DFT results

ZnB₄In (Pmmm) / MACE-MPA-0 (machine-learned potential) (remark: doubtful: it relaxed to a cell whose proportions differ from the given one's by over 8%) / unit cell volume: 63.40 Å³ / number of formula units Z: 1
Cu / PET-OMat-S (machine-learned potential) / cell volume V: 47.12 Å³ / number of atoms in the cell: 4
InGa₃P₂As₂ (Cm) / GFN1-xTB (tight binding) / unit-cell volume (32 atoms): 755.2 Å³ / volume per atom: 23.60 Å³
Al₅Sb₄Bi (R3m) / LDA / volume of the unit cell (hexagonal axes, Z = 3): 865.1 Å³
NaAcO₂ (R-3m) / r2SCAN / unit cell volume (hexagonal axes, Z = 3): 210.5 Å³
HfTi₃Al₈ (Cm) / r2SCAN / volume of the unit cell: 387.8 Å³ / number of formula units Z: 2
GeSc₂Te₄ (I-4m2) / PBE / cell volume V (Z = 2): 408.3 Å³
sulvanite Cu₃NbS₄ (P-43m) / PBE / volume of the conventional unit cell: 171.1 Å³ / number of formula units Z: 1
SrYSnSb₃ (P3m1) / r2SCAN / cell volume: 777.6 Å³ / number of formula units Z: 4
wurtz-stannite Ag₂ZnSiS₄ / PET-OMat-S (machine-learned potential) / volume of the conventional unit cell (16 atoms): 340.8 Å³
Li₂MgMn₃O₈ (R-3m) / PET-OMat-S (machine-learned potential) / volume of the unit cell (hexagonal axes, Z = 3): 431.8 Å³
Li₃W₄O₁₂ (Im-3m) / PBEsol / volume of the conventional unit cell (38 atoms): 453.2 Å³
CsKRb₂Mg₄P₄ (I4mm) / PBEsol / conventional cell volume: 632.6 Å³ / number of atoms in the cell: 24 / volume per atom: 26.36 Å³
V₃Cr₃Sn₂ (R32) / r2SCAN / volume of the unit cell (hexagonal axes, Z = 3): 391.4 Å³
rutile-type ZrO₂ (P4₂/mnm) / rigid-ion Morse (force field) / unit cell volume: 76.76 Å³ / number of atoms in the cell: 6 / volume per atom: 12.79 Å³
In2GaAlO4 (P-3m1) / r2SCAN / conventional cell volume: 98.03 Å³ / number of formula units Z: 1
4H-SnS₂ / rev-vdW-DF2 / unit cell volume: 138.5 Å³ / number of formula units Z: 2
Ba₃Sn₂O₇ (Cmmm) / r2SCAN / cell volume V: 377.9 Å³ / number of atoms in the cell: 24
Na₂Zn₂CTe (Pmm2) / LDA / unit cell volume: 119.1 Å³ / number of formula units Z: 1
NiHf3S6 (R-3) / r2SCAN / unit cell volume (hexagonal axes, Z = 3): 578.1 Å³
FeNiRhPd (Pmmm) / r2SCAN / volume of the unit cell (Z = 1): 52.20 Å³
Cd₇S₃SeTe₃ (R3m) / Stillinger-Weber (force field) / volume of the unit cell (hexagonal axes): 1214 Å³ / number of atoms in the cell: 42
MoRe16OsAs42 (Cm) / r2SCAN+rVV10 / volume of the unit cell: 2026 Å³ / number of atoms in the cell: 120
Hf2Sb (C2/m) / r2SCAN / unit cell volume: 268.9 Å³ / number of formula units Z: 4